Calculations on p-type carriers in trigonal Ga<sub>3</sub>Pb<sub>3</sub>Ge<sub>2</sub>SbO<sub>14</sub> (space group P321, trigonal) with HSE06 + spin-orbit coupling yield a highest power factor normalised by the relaxation time at 300 K of 7.0 ×10¹⁰ W/(m K² s), a highest power factor normalised by the relaxation time at 600 K of 10 ×10¹⁰ W/(m K² s) and a highest power factor normalised by the relaxation time at 900 K of 10 ×10¹⁰ W/(m K² s).
Calculations on rhombohedral ordered Mg<sub>0.5</sub>Cd<sub>0.5</sub>O (space group R3m, rhombohedral) ((0001) plane strained biaxially by +3.6%, remaining dimensions unchanged) with HSE06 yield a theoretical bandgap of 2.12 eV.
With r2SCAN, we obtain for a Si-on-As substitution (SiAs) (next to 1 Al and 3 Ga) in triclinic Al<sub>2</sub>Ga<sub>2</sub>N<sub>3</sub>As (space group P1, triclinic) (substituted fraction x = 1/4) a density of states within about 0.4 eV of the Fermi energy of 0.043 states/eV per atom.
Calculations on non-crystalline Ti–Zn–N (62 at.% Ti, 12 at.% Zn and 26 at.% N) with r2SCAN (remark: a learned potential made the glass) yield a density ρ of 5.070 g/cm3, a mean coordination of 10.777, a mean nearest-neighbour bond distance of 2.667 Å and a formation energy relative to the pure elements of -0.900 eV per atom.
With r2SCAN+rVV10 shifted to the HSE06 gap, we obtain for monoclinic SnAcRbS<sub>3</sub> (space group P2<sub>1</sub>/m, monoclinic) a theoretical energy difference ΔE (absorption onset minus band gap) of 0.13 eV, a direct optical absorption onset E<sub>onset</sub> at 10 μm⁻¹ of 2.67 eV, a direct absorption coefficient at 589 nm of 3.2 per μm and a η<sub>max</sub> of an ideal 0.5 μm thick solar cell (direct transitions only) of 23.3 %.
Calculations on a neutral Zn-on-Ge antisite in Mn6ZnGeN2 (space group P4/mmm) (40-atom cell) with r2SCAN yield a density of states within about 0.4 eV of the Fermi energy of 0.493 states/eV per atom, a spin polarization near E<sub>F</sub> of -52.53 %, a total spin magnetic moment of the cell of 82.22 μ_B and a maximum spin magnetic moment on a single atom of 3.285 μ_B.
Calculations on the (100) surface plane of monoclinic CuRbO<sub>2</sub> (space group C2/c, monoclinic) (slab thickness = 9.6 Å) with PBEsol yield a surface ionization potential (IP) of 4.92 eV.
Calculations on hexagonal Au<sub>5</sub>Sr (space group P6/mmm, hexagonal) with r2SCAN yield a vibrational free energy at 50 K of 14 meV/atom, a vibrational free energy at 100 K of 4 meV/atom, a vibrational free energy at 200 K of -31 meV/atom, a vibrational free energy at 298 K of -77 meV/atom, a vibrational free energy at 600 K of -265 meV/atom and a vibrational free energy at 1000 K of -574 meV/atom.
Calculations on trigonal Sn<sub>2</sub>MnLa<sub>6</sub>S<sub>14</sub> (space group P3, trigonal) with r2SCAN yield an ab-plane hole mass of 5.7 m_e and a m*<sub>h</sub>,∥c of 5.9 m_e.
With r2SCAN, we obtain for a neutral Zn vacancy in Sr2Mg12Zn7 (space group P-6) (site 1e at 2/3 1/3 0, Zn-rich) a ΔE<sub>f</sub> without atomic relaxation of 0.52 eV.
Calculations on hexagonal SrNaP (space group P-62m, hexagonal) with r2SCAN and r2SCAN+rVV10 (remark: signs depend on the cell's orientation) yield an EO coefficient r11 of -2.80 pm/V.
Calculations on p-type carriers in rhombohedral ordered Hg<sub>0.2</sub>Cd<sub>0.8</sub>Te (space group R3m, rhombohedral) with r2SCAN + spin-orbit coupling (remark: The undoped crystal's own electrons and holes change the coefficient by 10 μV/K or more up to 10¹⁸ per cm³ at 600 K and up to 10¹⁹ at 900 K, and the second set's often at heavier doping and lower temperature too. Those values, of which some even have their sign reversed, hang on the gap, and on giving electrons and holes the same relaxation time. r2SCAN usually makes a gap too narrow. HSE06 gives these bands a gap of 0.75 eV) yield a thermoelectric power at 300 K and a carrier density of 1e+18 cm⁻³ of 399 μV K⁻¹, a thermoelectric power at 300 K and a carrier density of 1e+19 cm⁻³ of 215 μV K⁻¹ and a thermoelectric power at 300 K and a carrier density of 1e+20 cm⁻³ of 77 μV K⁻¹.
Calculations on electrons in the conduction band of hexagonal AgYO<sub>2</sub> (space group P6<sub>3</sub>/mmc, hexagonal) with HSE06 + spin-orbit coupling yield a thermoelectric power at 900 K and a carrier density of 1e+18 cm⁻³ of -589 μV K⁻¹, a thermoelectric power at 900 K and a carrier density of 1e+19 cm⁻³ of -391 μV K⁻¹ and a thermoelectric power at 900 K and a carrier density of 1e+20 cm⁻³ of -202 μV K⁻¹.
With r2SCAN+rVV10, we obtain for tetragonal PdFr<sub>2</sub>H<sub>4</sub> (space group P4<sub>2</sub>/mnm, tetragonal) an electron mass m* in the basal (ab) plane of 3.4 m_e and an electron effective mass m<sub>e</sub>* along the c direction of 0.60 m_e.
Calculations on a neutral vacant Ti site (VTi) (8-fold site) in orthorhombic Mo<sub>2</sub>Ti<sub>3</sub>Si<sub>3</sub> (space group Amm2, orthorhombic) (supercell of 32 atoms) with r2SCAN+SOC yield a density of states within about 0.4 eV of the Fermi energy of 0.693 states/eV per atom.
With HSE06, we obtain for monoclinic NbCs<sub>2</sub>Cl<sub>2</sub>F<sub>4</sub> (space group C2/m, monoclinic) a theoretical bandgap of 2.13 eV.
With r2SCAN+rVV10 with HSE06 band edges, we obtain for Fm-3m SrO(100) on I-42d CaGeN2(100) a valence band offset (SrO relative to CaGeN<sub>2</sub>) of -0.77 eV and a conduction band offset (SrO relative to CaGeN<sub>2</sub>) of -0.01 eV.
With r2SCAN + spin-orbit coupling, we obtain for electrons as charge carriers in C₂H₃AgN₄ (space group C2/c) a highest power factor normalised by the relaxation time at 300 K of 5.1 ×10¹⁰ W/(m K² s), a highest power factor normalised by the relaxation time at 600 K of 11 ×10¹⁰ W/(m K² s) and a highest power factor normalised by the relaxation time at 900 K of 14 ×10¹⁰ W/(m K² s).
Calculations on hexagonal Bi<sub>2</sub>RhMg<sub>6</sub> (space group P-62m, hexagonal) with r2SCAN yield an electronic DOS at the Fermi energy of 0.41 per eV per atom.
Calculations on orthorhombic Al<sub>2</sub>ZnCu<sub>3</sub> (space group Imma, orthorhombic) with AM05 (remark: doubtful: it includes the strain energy of another functional's geometry) yield a relative energy vs. the Immm polymorph of 1.20 meV/atom.
Calculations on electrons in the conduction band of cubic AlLi<sub>3</sub>N<sub>2</sub> (space group Ia-3, cubic) with HSE06 + spin-orbit coupling yield a thermoelectric power at 900 K and a carrier density of 1e+18 cm⁻³ of -612 μV K⁻¹, a thermoelectric power at 900 K and a carrier density of 1e+19 cm⁻³ of -414 μV K⁻¹, a thermoelectric power at 900 K and a carrier density of 1e+20 cm⁻³ of -223 μV K⁻¹ and a thermoelectric power at 900 K and a carrier density of 1e+21 cm⁻³ of -74 μV K⁻¹.
Calculations on trigonal Mn<sub>2</sub>KCs<sub>3</sub>Cl<sub>8</sub> (space group P-3m1, trigonal) with r2SCAN + spin-orbit coupling yield a magnetocrystalline anisotropy constant of -0.053 MJ/m³ and a magnetocrystalline anisotropy (MCA) of -0.078 meV per magnetic atom.
Calculations on the (001) surface of Sc2PdCu (space group P4/mmm) (ending in half a plane of Pd over Sc) with r2SCAN yield a work function φ of 3.97 eV.
With r2SCAN, we obtain for the Mg–vacancy complex (MgB–VN) in c-BN an E(+2/+1) - E<sub>VBM</sub> of 0.02 eV, an E(+1/0) - E<sub>VBM</sub> of 0.55 eV, an E(0/-1) - E<sub>VBM</sub> of 3.95 eV and an E(-1/-2) - E<sub>VBM</sub> of 5.09 eV.